Crystal & Space group & Method & Result \\
\hline
MgIn2GeN4 & I-4 & vdW-DF-cx & conventional cell volume 223.6 Å³; number of atoms in the cell 16 \\
TaNO2F6 & C2/m & rev-vdW-DF2 & unit cell volume (Z = 2) 277.6 Å³; volume per atom 13.88 Å³ \\
TeSeO$_{4}$ & Pmmn & MACE-MPA-0+D3(BJ) (machine-learned potential) & volume of the unit cell 189.6 Å³; number of formula units Z 2; volume per atom 15.80 Å³ \\
zirconium titanium telluride ZrTiTe$_{4}$ & C2/m & rev-vdW-DF2 & unit-cell volume 674.9 Å³; number of atoms in the cell 24 \\
titanium vanadium molybdenum carbide Ti$_{2}$VMoC$_{4}$ & P2/m & r2SCAN & conventional cell volume 78.68 Å³; number of formula units Z 1 \\
calcium rhodium zinc boride CaRh$_{2}$Zn$_{2}$B & P4/mmm & r2SCAN & conventional cell volume 94.50 Å³; number of atoms in the cell 6 \\
aluminum boride AlB$_{8}$ & Pm & r2SCAN & unit cell volume 497.1 Å³; number of atoms in the cell 63 \\
YPdCu4 & P-6m2 & r2SCAN & volume of the unit cell 91.08 Å³; number of formula units Z 1 \\
SeTe$_{2}$ & P1 & r²SCAN+D3(BJ) & volume of the conventional unit cell (6 atoms) 189.8 Å³ \\
strontium hafnium lead oxide Sr$_{2}$HfPbO$_{6}$ & P4/mmm & PBE & volume of the unit cell 148.8 Å³; number of formula units Z 1 \\
Mo$_{6}$SnPb intermetallic & Pm$\bar{3}$ & PBEsol & conventional cell volume 131.8 Å³; number of atoms in the cell 8 \\
AlB2N3 & P3m1 & PBEsol & unit-cell volume 44.24 Å³; number of atoms in the cell 6 \\
Sn$_{2}$GeSi & P$\bar{4}$m2 & revTPSS & volume of the conventional unit cell 112.4 Å³; number of atoms in the cell 4; volume per atom 28.10 Å³ \\
potassium platinum telluride K$_{2}$PtTe$_{2}$ & Immm & r2SCAN & conventional cell volume (Z = 2) 326.8 Å³ \\
ReSSe & P$\bar{3}$m1 & vdW-DF-cx & unit cell volume 110.4 Å³; number of atoms in the cell 6; volume per atom 18.40 Å³ \\
NaTeAsO5 & P-1 & HSE06 & unit-cell volume 240.2 Å³; number of atoms in the cell 16; volume per atom 15.01 Å³ \\
ZrHfN2 & P-6m2 & LDA & unit cell volume (4 atoms) 45.13 Å³ \\
indium gallium phosphide In$_{2}$GaP$_{3}$ & C222$_{1}$ & MACE-MPA-0 (machine-learned potential) & volume of the conventional unit cell (24 atoms) 592.6 Å³ \\
hafnium silicide HfSi & P6$_{3}$/mmc & PBE & cell volume V (4 atoms) 95.80 Å³ \\
Ag2In4AsPTe4 & C222 & r2SCAN & cell volume (Z = 2) 757.1 Å³ \\
Ga$_{4}$Se$_{3}$S & P3m1 & PBE+D3(BJ) & unit cell volume 190.3 Å³; number of atoms in the cell 8 \\
hexagonal WC & P$\bar{6}$m2 & PBEsol & cell volume 20.57 Å³; number of atoms in the cell 2 \\
SiNH$_{6}$F & R3m & PET-OMAD-S+D3(BJ) (machine-learned potential) & unit cell volume (hexagonal axes) 263.7 Å³; number of formula units Z 3 \\
TiTaRu$_{2}$Al$_{4}$ intermetallic & P4mm & PET-OMat-S (machine-learned potential) & unit-cell volume 127.2 Å³; number of formula units Z 1 \\
zirconium titanium selenide ZrTiSe$_{4}$ & P$\bar{4}$m2 & SevenNet-l3i5 (machine-learned potential) & volume of the unit cell 140.0 Å³; number of formula units Z 1; volume per atom 23.33 Å³ \\
Ga$_{3}$PNSb & P3m1 & LDA & volume of the conventional unit cell (6 atoms) 115.2 Å³ \\
beryllium boride Be$_{4}$B & P4/nmm & r2SCAN & volume of the unit cell 78.50 Å³; number of atoms in the cell 10; volume per atom 7.850 Å³ \\
cubic Th3P4-type Ti$_{3}$N$_{4}$ & - & PET-OMat-S (machine-learned potential) & cell volume 255.9 Å³; number of formula units Z 4 \\
orthorhombic ZnGeN$_{2}$ & - & HSE06 & unit cell volume (Z = 4) 181.8 Å³ \\
2H-ScCuO$_{2}$ & P6$_{3}$/mmc & PBEsol & volume of the unit cell 100.9 Å³; number of formula units Z 2 \\
Ta$_{4}$Nb$_{7}$ intermetallic & P$\bar{1}$ & r2SCAN & unit-cell volume (Z = 1) 198.4 Å³ \\
vanadium phosphide VP & I4$_{1}$md & r2SCAN & unit cell volume 105.4 Å³; number of formula units Z 4 \\